Formula, Space group, Functional, Energy of the highest-frequency phonon mode [meV]
ScIr₂In, P4/mmm, r2SCAN, 37